{"compound": "SnB4O7", "space_group": "Cc", "method": "r²SCAN", "share of the equilibrium shape on its main form of face [%]": 56}